First-principles data

formula & symmetry & case & theory & Seebeck coefficient with 10²¹ holes per cm³ at 600 K by AMSET [μV/K] & peak power factor with holes at 600 K by AMSET along the best axis [μW/(cm K²)] & ratio of the best axis's peak power factor with holes at 600 K by AMSET to the worst axis's at that doping \\
\hline
delafossite CuRhO2 & R-3m & temperature: 600, bands: hse06, carriers: holes, doping: 21 & AMSET (r2SCAN's bands fitted to HSE06's, with spin-orbit coupling) & 241 & 101.5 & 6.9 \\